Calculated properties

Calculations on Zn2SeTe [R3m] (ordered, space group R3m, 50% unlike pairs) with r²SCAN yield an energy relative to the R3m order with 25% unlike pairs of 1.925 meV/atom.